Calculated properties

Ba2CeThS6 (P21/c) by r2SCAN+rVV10 → cell volume V 578.4 Å³, number of atoms in the cell 20, volume per atom 28.92 Å³
FrFeF6 (francium iron fluoride) (R-3m) by GGA-PBEsol → unit-cell volume (hexagonal axes) 433.7 Å³, number of formula units Z 3
HfSi (hafnium silicide) (Cmcm) by PET-OMat-S (machine-learned potential) → cell volume 160.7 Å³, number of atoms in the cell 8
SrRuFeO6 (strontium ruthenium iron oxide) (P312) by MACE-MPA-0 (machine-learned potential) → unit cell volume (Z = 1) 127.7 Å³
Cs2KP (cesium potassium phosphide) (P6_3/mmc) by r2SCAN+rVV10 → volume of the unit cell (Z = 2) 324.2 Å³, volume per atom 40.53 Å³
BaMg4Pb2Si (barium magnesium lead silicide) (P4/mmm) by GGA-PBEsol → unit cell volume (8 atoms) 213.3 Å³
AsIn3PSb (Cm) by PET-OMat-S+D3(BJ) (machine-learned potential) → cell volume 708.5 Å³, number of atoms in the cell 24
As6Ga7N (I-4m2) by PET-OMAD-S (machine-learned potential) → volume of the unit cell (Z = 2) 579.8 Å³
KCrF3 (potassium chromium fluoride) (I4/mcm) by r2SCAN+rVV10 → cell volume V 286.6 Å³, number of formula units Z 4
SbSc3Te2 (Immm) by r2SCAN+rVV10 → volume of the conventional unit cell (Z = 2) 302.3 Å³, volume per atom 25.19 Å³
GaNbO4 (gallium niobium oxide) (C2/m) by r²SCAN → volume of the conventional unit cell (24 atoms) 298.6 Å³, volume per atom 12.44 Å³
Al3B3N5P (Amm2) by PET-OMAD-S (machine-learned potential) → unit cell volume 258.1 Å³, number of atoms in the cell 24
La2OSc2Si2 (I4/mmm) by GGA-PBEsol → unit cell volume (Z = 2) 290.9 Å³
Dion–Jacobson layered perovskite Ba2CsO10Ta3 by r2SCAN+rVV10 → unit-cell volume (Z = 1) 245.9 Å³
S2TeY2 (Immm) by PET-OMat-S (machine-learned potential) → unit cell volume 304.4 Å³, number of atoms in the cell 10
SrCuO2 (strontium copper oxide) (Cmcm) by PET-OMAD-S (machine-learned potential) → cell volume (Z = 4) 224.5 Å³, volume per atom 14.03 Å³